DFT (PBEsol) run on ordered Hf0.5Zr0.5O2 (Pc, no. 7) finished: shortest interatomic distance d_min = 2.030 Å
r2SCAN meta-GGA run on SnInAg (P2/m, no. 10) finished: shortest interatomic distance d_min = 2.973 Å